Simulation summary

## TiTaNb2C2 (space group P3m1)
GGA-PBEsol results
remark: doubtful
unscreened plasma energy in the basal plane: 3.207 eV